r²SCAN+rVV10 gives Zr3Te2S4 (space group P3m1) a magnetic moment of 0.00 μB/formula unit.
r2SCAN predicts that MoMnFe2 (space group F-43m) has a magnetic moment of 5.93 μB/formula unit.
RPBE gives FePtCo6 (space group P4/mmm) (remark: another spin order may be lower) a magnetic moment of 12.88 μB/formula unit.
r2SCAN predicts that PdAu2Be3 (space group Cmcm) has a magnetic moment of 0.00 μB/formula unit.
r2SCAN gives BeAl7 (space group Fm-3m) a magnetic moment of 0.00 μB/formula unit.
r2SCAN predicts that Cd3Hf5O13 (space group R-3) has a magnetic moment of 0.00 μB/formula unit.
PBE predicts that H4CuO2Cl2 (space group C2/m) (remark: not the ground state) has a magnetic moment of 1.00 μB/formula unit.
r2SCAN predicts that cubic strontium ferrate(IV) has a magnetic moment of 3.92 μB/formula unit.